Simulation summary

crystal  symmetry  theory  remark  result
TiNbB3  Cmcm, No. 63  DFT (r2SCAN)  -  free-carrier plasma energy without interband screening 3.97 eV; minimum principal-axis bare plasma energy ħω_p,min 3.72 eV; lowest volume plasmon energy Ep 22.83 eV; solar absorptance of an opaque sample 43 %; luminous transmittance of a 10 nm thick film 22 %; spectral width of the hyperbolic regime 0.00 eV
ScRu4Sn3  I4/mmm, No. 139  DFT (r2SCAN)  metallic, and in good metals electrons carry most of the heat  electron thermal conductivity ke at 300 K (WF law) 140 W/m-K; Pugh's ratio B/G 1.87; P-wave velocity VP 5.67 km s⁻¹; shear wave velocity 3.17 km s⁻¹; average elastic wave velocity vm 3.53 km s⁻¹; characteristic Debye temperature Θ 415 K; minimum lattice contribution to the thermal conductivity 1.0 W/m-K